{"formula": "Fe₃CoS₄", "sg": "I4̄2m", "xc": "HSE06+D3(BJ)", "unit cell volume [Å³]": 233.4, "number of atoms in the cell": 16}
{"formula": "C₄H₁₀N₁₂O₈", "sg": "C2/c", "xc": "rVV10", "volume of the conventional unit cell [Å³]": 1348, "number of formula units Z": 4, "volume per atom [Å³]": 9.911}
{"formula": "ordered Sc₀.₂₅Ga₀.₅In₀.₂₅N", "sg": "Pmm2", "xc": "DFT (r2SCAN)", "cell volume V [Å³]": 105.5, "number of atoms in the cell": 8, "volume per atom [Å³]": 13.18}
{"formula": "ordered In₀.₆Ga₀.₄P₀.₆As₀.₄", "sg": "Imm2", "xc": "HISS", "volume of the conventional unit cell [Å³]": 480.6, "number of atoms in the cell": 20}
{"formula": "TiMo₃", "sg": "P4/mmm", "xc": "DFT (PBEsol)", "unit cell volume [Å³]": 60.87, "number of formula units Z": 1, "volume per atom [Å³]": 15.22}
{"formula": "HgCdS2", "sg": "P3m1", "xc": "Stillinger-Weber (force field)", "unit cell volume [Å³]": 99.94, "number of formula units Z": 1}
{"formula": "Li₄NiFe₃(PO₄)₄", "sg": "Pm", "xc": "r²SCAN+U", "cell volume [Å³]": 286.7, "number of atoms in the cell": 28}
{"formula": "ordered AlP₀.₆As₀.₄", "sg": "Imm2", "xc": "PET-OMAD-S (machine-learned potential)", "unit cell volume (20 atoms) [Å³]": 427.6}
{"formula": "ordered W₀.₅Mo₀.₅GeSi", "sg": "P4/mmm", "xc": "DFT (r2SCAN)", "unit cell volume [Å³]": 85.21, "number of atoms in the cell": 6}
{"formula": "Sc₄Pt₃Cu", "sg": "Pm", "xc": "DFT (r2SCAN)", "volume of the conventional unit cell [Å³]": 147.0, "number of formula units Z": 1}
{"formula": "ordered ZrS₀.₅Se₁.₅", "sg": "P3m1", "xc": "rev-vdW-DF2", "unit cell volume [Å³]": 146.6, "number of atoms in the cell": 6}
{"formula": "K₂Tl₃", "sg": "I4/mmm", "xc": "DFT (PBEsol)", "conventional cell volume [Å³]": 762.1, "number of atoms in the cell": 20}